Simulation summary

In experiments on unstrained HfO2 (phase not stated), the smallest direct gap is 5.9 eV. According to HSE, HfO2 (Pmn21) (+3.38% shear strain between [100] and [010]) has a computed lowest direct band-gap energy E_dir of 5.771 eV.
According to r²SCAN+rVV10, Pd(111) on NaTaO3(120) (orthorhombic perovskite structure) (remark: this method failed a lab check: a work of adhesion's change between two substrates) has an interfacial work of separation of 0.88 J m⁻², a work of adhesion (capped at twice the metal surface energy) of 0.88 J m⁻² and a wetting angle of 122 °.
According to r²SCAN, Ga₂PdPtTi₂ (P-6m2) has a volume of 15 A^3/atom.
At the r²SCAN level, Ir₃KO₆ (Cmcm) shows a theoretical density of 7.56 g cm⁻³, a decomposition energy (negative if stable) of 96 meV/atom, a cohesive energy of 4.87 eV atom⁻¹ and a N(E_F) of 0.78 per eV per atom.
At the r²SCAN with HSE06 band edges level, an arsenic vacancy in AsCaCu (P6₃/mmc) (remark: further charges may be stable) shows a (+1/0) thermodynamic transition level above the valence band edge of 0.49 eV and a (+1/0) thermodynamic transition level below the conduction band edge of 0.02 eV.
At the TM level, C₃Hf₄O (R-3m) shows an electronic DOS in a window of about ±0.2 eV centered on the Fermi energy of 0.275 states/eV per atom.
At the r²SCAN level, a (001)-oriented surface of orthorhombic magnesium metasilicate perovskite (terminated by 2 O over O, from the bulk band edges) shows a conduction band minimum below the vacuum level of 0.6 eV.
At the r²SCAN level, a neutral interstitial helium atom in AgF₆KRu (P312) (27-atom cell) shows a largest host-atom relaxation distance of 0.347 Å.
At the SG4 level, cobalt digermanide (CoGe₂) (C2/m) (on the lattice of RuGe2) shows an electronic DOS in a window of about ±0.2 eV centered on the Fermi energy of 0.575 states/eV per atom.
At the r²SCAN level, Al₅N₃O₃ (Pmm2) shows a maximum phonon frequency of 1083 1/cm, a highest zone-centre LO frequency of 1083 1/cm, a first moment of the normalized phonon density of states of 515 1/cm, a Debye temperature from the first moment of the phonon density of states of 988 K, a largest gap in the vibrational density of states (VDOS) of 57 1/cm and a vibrational energy at 0 K of 95.8 meV/atom.
At the r²SCAN level, HoIrSi (Pnma) shows a density of states at the Fermi energy of 0.33 per eV per atom.
At the HSEsol level, CaCuPtSi₂ (I-4m2) (+2.4% biaxial strain in the (001) plane) shows an electronic DOS in a window of about ±0.2 eV centered on the Fermi energy of 0.330 states/eV per atom, an E_strain of 9.953 meV/atom and a mean biaxial stress (tension positive) of 3.989 GPa.